{"formula": "Nb-W-Al compound NbWAl", "sg": "#74", "xc": "HSE06 hybrid DFT", "volume of the unit cell (Z = 4) [Å³]": 197.0}
{"formula": "bismuth indium telluride (BiInTe)", "sg": "#11", "xc": "HSE06 hybrid DFT", "volume of the unit cell (6 atoms) [Å³]": 213.8}
{"formula": "hafnium nickel phosphide (Hf4NiP)", "sg": "#124", "xc": "r2SCAN meta-GGA", "volume of the unit cell (12 atoms) [Å³]": 213.6}
{"formula": "C7 Ge5", "sg": "#156", "xc": "PW91", "volume of the unit cell (12 atoms) [Å³]": 142.4}